DFT results

YFeCo3B (P6/mmm) by r²SCAN => zero point energy 44.7 meV/atom, isochoric specific heat at 298 K 0.395 J/(g K)
Hf2GaN (R3m) by r²SCAN => mean interband ε2 from 800 to 2500 nm 23
zinc-blende ZnTe, complex formed by the Zn vacancy and the Zn vacancy (V_Zn–V_Zn) by HSE (remark: v_Zn–v_Zn can rearrange into a lower defect) => metastable transition level above valence band (-1/-2) 0.47 eV, metastable transition level below conduction band (-1/-2) 1.77 eV
Ru3PtAl4 (R-3m), neutral Al-on-Ru antisite defect (Al_Ru) (14-fold site), supercell of 32 atoms by r²SCAN => density of states within about 0.4 eV of the Fermi level 0.215 states/eV per atom